Calculated properties

Q: What does r2SCAN+rVV10 give for SrMgBi2 in P4/nmm?
A: The imaginary part of the dielectric constant due to interband transitions at 3 eV is 14 and the imaginary part of the dielectric constant due to interband transitions at 5 eV is 7.3.

Q: What does r2SCAN give for SmPtAs in P63/mmc?
A: The imaginary part of the dielectric constant due to interband transitions at 3 eV is 11 and the imaginary part of the dielectric constant due to interband transitions at 5 eV is 9.8.

Q: What does r2SCAN give for ScCo3B2 in P6/mmm, #191?
A: The imaginary part of the dielectric constant due to interband transitions at 3 eV is 12 and the imaginary part of the dielectric constant due to interband transitions at 5 eV is 8.1.

Task: estimate the r2SCAN result for Mg9Si5 in R-3c.
Answer: imaginary part of the dielectric constant due to interband transitions at 0.5 eV 0.45, imaginary part of the dielectric constant due to interband transitions at 0.75 eV 0.58, imaginary part of the dielectric constant due to interband transitions at 1 eV 3.7, imaginary part of the dielectric constant due to interband transitions at 1.25 eV 15, imaginary part of the dielectric constant due to interband transitions at 1.5 eV 26 and imaginary part of the dielectric constant due to interband transitions at 2 eV 42

Q: What does r2SCAN give for Ti2GeC in R-3m, #166?
A: The imaginary part of the dielectric constant due to interband transitions at 0.5 eV is 35, the imaginary part of the dielectric constant due to interband transitions at 0.75 eV is 31, the imaginary part of the dielectric constant due to interband transitions at 1 eV is 24, the imaginary part of the dielectric constant due to interband transitions at 1.25 eV is 23, the imaginary part of the dielectric constant due to interband transitions at 1.5 eV is 20 and the imaginary part of the dielectric constant due to interband transitions at 2 eV is 17.

Task: estimate the r2SCAN result for TaNi9Ga2 in P4/mmm, #123.
Answer: imaginary part of the dielectric constant due to interband transitions at 3 eV 15 and imaginary part of the dielectric constant due to interband transitions at 5 eV 7.9

Task: estimate the r2SCAN result for L10 VPt.
Answer: imaginary part of the dielectric constant due to interband transitions at 0.5 eV 37, imaginary part of the dielectric constant due to interband transitions at 0.75 eV 26, imaginary part of the dielectric constant due to interband transitions at 1 eV 28, imaginary part of the dielectric constant due to interband transitions at 1.25 eV 30, imaginary part of the dielectric constant due to interband transitions at 1.5 eV 39 and imaginary part of the dielectric constant due to interband transitions at 2 eV 41

Q: What does r2SCAN give for Pt8As in I4/mmm, #139?
A: The imaginary part of the dielectric constant due to interband transitions at 0.5 eV is 94, the imaginary part of the dielectric constant due to interband transitions at 0.75 eV is 81, the imaginary part of the dielectric constant due to interband transitions at 1 eV is 74, the imaginary part of the dielectric constant due to interband transitions at 1.25 eV is 58, the imaginary part of the dielectric constant due to interband transitions at 1.5 eV is 53 and the imaginary part of the dielectric constant due to interband transitions at 2 eV is 35.

Task: estimate the r2SCAN result for Sr2MgCuZn2 in Ibam.
Answer: imaginary part of the dielectric constant due to interband transitions at 3 eV 4.9 and imaginary part of the dielectric constant due to interband transitions at 5 eV 3.2

Q: What does r2SCAN give for Ca4Ni3In16 in P4/mmm, #123?
A: The imaginary part of the dielectric constant due to interband transitions at 0.5 eV is 84, the imaginary part of the dielectric constant due to interband transitions at 0.75 eV is 72, the imaginary part of the dielectric constant due to interband transitions at 1 eV is 63, the imaginary part of the dielectric constant due to interband transitions at 1.25 eV is 45, the imaginary part of the dielectric constant due to interband transitions at 1.5 eV is 47 and the imaginary part of the dielectric constant due to interband transitions at 2 eV is 26.

Q: What does r2SCAN give for La2MgPd4Ge3 in P-4m2, #115?
A: The imaginary part of the dielectric constant due to interband transitions at 3 eV is 8.5 and the imaginary part of the dielectric constant due to interband transitions at 5 eV is 6.4.

Q: What does r2SCAN give for MgPd3Sn in C2/c, #15?
A: The imaginary part of the dielectric constant due to interband transitions at 3 eV is 6.9 and the imaginary part of the dielectric constant due to interband transitions at 5 eV is 5.5.

Task: estimate the r2SCAN+rVV10 result for Ag2HgGeTe2S2 in Fmm2, #42.
Answer: imaginary part of the dielectric constant due to interband transitions at 3 eV 6.0 and imaginary part of the dielectric constant due to interband transitions at 5 eV 7.7

Q: What does r2SCAN give for Zr6PdSb2 in P-62m, #189?
A: The imaginary part of the dielectric constant due to interband transitions at 3 eV is 12 and the imaginary part of the dielectric constant due to interband transitions at 5 eV is 9.6.

Task: estimate the r2SCAN result for YV2Co2 in I4/mmm, #139.
Answer: imaginary part of the dielectric constant due to interband transitions at 0.5 eV 24, imaginary part of the dielectric constant due to interband transitions at 0.75 eV 33, imaginary part of the dielectric constant due to interband transitions at 1 eV 28, imaginary part of the dielectric constant due to interband transitions at 1.25 eV 22, imaginary part of the dielectric constant due to interband transitions at 1.5 eV 25 and imaginary part of the dielectric constant due to interband transitions at 2 eV 22

Task: estimate the r2SCAN result for NiRhPt in I4mm, #107.
Answer: imaginary part of the dielectric constant due to interband transitions at 3 eV 13 and imaginary part of the dielectric constant due to interband transitions at 5 eV 4.9

Task: estimate the r2SCAN result for Y2Rh4ZnGa3 in P-4m2, #115.
Answer: imaginary part of the dielectric constant due to interband transitions at 0.5 eV 55, imaginary part of the dielectric constant due to interband transitions at 0.75 eV 49, imaginary part of the dielectric constant due to interband transitions at 1 eV 39, imaginary part of the dielectric constant due to interband transitions at 1.25 eV 34, imaginary part of the dielectric constant due to interband transitions at 1.5 eV 29 and imaginary part of the dielectric constant due to interband transitions at 2 eV 17

Task: estimate the r2SCAN result for La2CoB10 in Pbam, #55.
Answer: imaginary part of the dielectric constant due to interband transitions at 0.5 eV 14, imaginary part of the dielectric constant due to interband transitions at 0.75 eV 13, imaginary part of the dielectric constant due to interband transitions at 1 eV 14, imaginary part of the dielectric constant due to interband transitions at 1.25 eV 11, imaginary part of the dielectric constant due to interband transitions at 1.5 eV 12 and imaginary part of the dielectric constant due to interband transitions at 2 eV 11

Q: What does r2SCAN give for Ni7Sn2SiP2 in I4/mmm, #139?
A: The imaginary part of the dielectric constant due to interband transitions at 0.5 eV is 48, the imaginary part of the dielectric constant due to interband transitions at 0.75 eV is 64, the imaginary part of the dielectric constant due to interband transitions at 1 eV is 48, the imaginary part of the dielectric constant due to interband transitions at 1.25 eV is 48, the imaginary part of the dielectric constant due to interband transitions at 1.5 eV is 36 and the imaginary part of the dielectric constant due to interband transitions at 2 eV is 22.

Task: estimate the r2SCAN result for Zr6NiSb2 in P-62m, #189.
Answer: imaginary part of the dielectric constant due to interband transitions at 0.5 eV 41, imaginary part of the dielectric constant due to interband transitions at 0.75 eV 34, imaginary part of the dielectric constant due to interband transitions at 1 eV 31, imaginary part of the dielectric constant due to interband transitions at 1.25 eV 33, imaginary part of the dielectric constant due to interband transitions at 1.5 eV 30 and imaginary part of the dielectric constant due to interband transitions at 2 eV 20

Task: estimate the r2SCAN result for CuIn2Ga8 in P4/mmm.
Answer: imaginary part of the dielectric constant due to interband transitions at 0.5 eV 158, imaginary part of the dielectric constant due to interband transitions at 0.75 eV 129, imaginary part of the dielectric constant due to interband transitions at 1 eV 104, imaginary part of the dielectric constant due to interband transitions at 1.25 eV 59, imaginary part of the dielectric constant due to interband transitions at 1.5 eV 40 and imaginary part of the dielectric constant due to interband transitions at 2 eV 21

Task: estimate the r2SCAN result for Pd9CuSn2 in P4/mmm, #123.
Answer: imaginary part of the dielectric constant due to interband transitions at 0.5 eV 90, imaginary part of the dielectric constant due to interband transitions at 0.75 eV 42, imaginary part of the dielectric constant due to interband transitions at 1 eV 36, imaginary part of the dielectric constant due to interband transitions at 1.25 eV 41, imaginary part of the dielectric constant due to interband transitions at 1.5 eV 38 and imaginary part of the dielectric constant due to interband transitions at 2 eV 23

Q: What does r2SCAN give for CaCo2C2 in I4/mmm, #139?
A: The imaginary part of the dielectric constant due to interband transitions at 3 eV is 9.2 and the imaginary part of the dielectric constant due to interband transitions at 5 eV is 7.8.

Task: estimate the r2SCAN result for BaRhIrSi2 in I-4m2, #119.
Answer: imaginary part of the dielectric constant due to interband transitions at 0.5 eV 22, imaginary part of the dielectric constant due to interband transitions at 0.75 eV 22, imaginary part of the dielectric constant due to interband transitions at 1 eV 18, imaginary part of the dielectric constant due to interband transitions at 1.25 eV 19, imaginary part of the dielectric constant due to interband transitions at 1.5 eV 22 and imaginary part of the dielectric constant due to interband transitions at 2 eV 12

Task: estimate the r2SCAN result for Nb2RuPt6 in C2/m.
Answer: imaginary part of the dielectric constant due to interband transitions at 3 eV 26 and imaginary part of the dielectric constant due to interband transitions at 5 eV 9.1

Task: estimate the r2SCAN result for VFe9Al2 in P4/mmm, #123.
Answer: imaginary part of the dielectric constant due to interband transitions at 0.5 eV 65, imaginary part of the dielectric constant due to interband transitions at 0.75 eV 61, imaginary part of the dielectric constant due to interband transitions at 1 eV 49, imaginary part of the dielectric constant due to interband transitions at 1.25 eV 48, imaginary part of the dielectric constant due to interband transitions at 1.5 eV 38 and imaginary part of the dielectric constant due to interband transitions at 2 eV 28

Q: What does r2SCAN give for Zr2Fe2Ir2GaAl in P-4m2?
A: The imaginary part of the dielectric constant due to interband transitions at 3 eV is 19 and the imaginary part of the dielectric constant due to interband transitions at 5 eV is 13.

Q: What does r2SCAN give for Zr2S3 in P2_1/m, #11?
A: The imaginary part of the dielectric constant due to interband transitions at 0.5 eV is 33, the imaginary part of the dielectric constant due to interband transitions at 0.75 eV is 34, the imaginary part of the dielectric constant due to interband transitions at 1 eV is 35, the imaginary part of the dielectric constant due to interband transitions at 1.25 eV is 22, the imaginary part of the dielectric constant due to interband transitions at 1.5 eV is 12 and the imaginary part of the dielectric constant due to interband transitions at 2 eV is 3.4.

Task: estimate the r2SCAN result for CaMgRh in Imma, #74.
Answer: imaginary part of the dielectric constant due to interband transitions at 3 eV 8.4 and imaginary part of the dielectric constant due to interband transitions at 5 eV 4.0

Task: estimate the r2SCAN result for PdGa2 in Fm-3m, #225.
Answer: imaginary part of the dielectric constant due to interband transitions at 3 eV 16 and imaginary part of the dielectric constant due to interband transitions at 5 eV 3.8

Q: What does r2SCAN give for La3Ir2 in R-3c, #167?
A: The imaginary part of the dielectric constant due to interband transitions at 0.5 eV is 44, the imaginary part of the dielectric constant due to interband transitions at 0.75 eV is 30, the imaginary part of the dielectric constant due to interband transitions at 1 eV is 29, the imaginary part of the dielectric constant due to interband transitions at 1.25 eV is 22, the imaginary part of the dielectric constant due to interband transitions at 1.5 eV is 19 and the imaginary part of the dielectric constant due to interband transitions at 2 eV is 13.

Q: What does r2SCAN give for SrIn4 in I4/mmm?
A: The imaginary part of the dielectric constant due to interband transitions at 0.5 eV is 56, the imaginary part of the dielectric constant due to interband transitions at 0.75 eV is 24, the imaginary part of the dielectric constant due to interband transitions at 1 eV is 18, the imaginary part of the dielectric constant due to interband transitions at 1.25 eV is 27, the imaginary part of the dielectric constant due to interband transitions at 1.5 eV is 30 and the imaginary part of the dielectric constant due to interband transitions at 2 eV is 28.